First-principles data

According to r2SCAN-L, Al5InAs3Sb3 (P3m1, No. 156) has a unit cell volume (Z = 1) of 323.8 Å³. At the Stillinger-Weber (force field) level, ZnCdTe2 (zinc cadmium telluride) (Fdd2, No. 43) shows a volume of the unit cell of 994.0 Å³ and a number of atoms in the cell of 32. According to r²SCAN, W3MoO12 (Pmm2) has a conventional cell volume of 223.8 Å³ and a number of formula units Z of 1. According to r²SCAN, PdAuPb intermetallic (Pnma, No. 62) has a cell volume V of 240.1 Å³ and a number of atoms in the cell of 12. At the PBE+D3(BJ) level, Sn3GeSe8 (P-3m1, No. 164) shows a cell volume V of 296.0 Å³, a number of formula units Z of 1 and a volume per atom of 24.67 Å³. At the r²SCAN level, RbB4CN3 (Cmcm, No. 63) shows a conventional cell volume of 515.2 Å³, a number of formula units Z of 4 and a volume per atom of 14.31 Å³. At the r2SCAN+U level, K3TiCl2F4 (Pmna) shows a conventional cell volume of 401.4 Å³ and a number of atoms in the cell of 20. According to PBE0, PbSi2O6 (P-31m) has a unit cell volume (9 atoms) of 86.31 Å³. According to GGA-PBEsol, PdNi2CoIn2 intermetallic (Cmmm, No. 65) has a volume of the conventional unit cell (Z = 2) of 199.1 Å³. According to r²SCAN, BaGe2 (barium germanide) (P4332, No. 212) has a unit cell volume (Z = 4) of 334.7 Å³ and a volume per atom of 27.89 Å³. According to vdW-DF2, Ti2WP2 (P4/mbm) has a unit cell volume (Z = 2) of 152.8 Å³. According to HSE, In4NSb3 (R3m, No. 160) has a conventional cell volume (hexagonal axes, Z = 3) of 717.0 Å³.